Calculated properties

Cu4 Mn1 Te2 [No. 166] by r2SCAN+rVV10 → density 7.52 g/cm³, energy above competing phases 149 meV/atom, cohesive energy 3.61 eV/atom, states at Fermi level 0.23 per eV per atom
Br1 Fe1 O3 Sr2 [No. 129] by r2SCAN+rVV10 → density 5.12 g/cm³, energy above competing phases -20 meV/atom, cohesive energy 5.27 eV/atom
TaMoTe4 [R3m] by r2SCAN+rVV10 → density 8.20 g/cm³, energy above competing phases 22 meV/atom, cohesive energy 4.40 eV/atom, states at Fermi level 0.27 per eV per atom
Ag1 Cs1 Te1 [No. 187] by r2SCAN+rVV10 → density 5.57 g/cm³, cohesive energy 2.92 eV/atom